Computed values

formula  space group  system  theory  second-order elastic constant C$_{33}$ [GPa]  second-order elastic constant C$_{44}$ [GPa]  ν$_{VRH}$  longitudinal sound velocity v$_{l}$ (polycrystalline) [km/s]  aggregate shear-wave velocity V$_{S}$ [km/s]  Θ$_{D}$ (elastic) [K]
Ca$_{2}$Au$_{3}$Ga  No. 166  on the lattice of Ca2Pd3Ga  GGA-PBEsol  212.9  44.53  0.354  4.177  1.984  252.1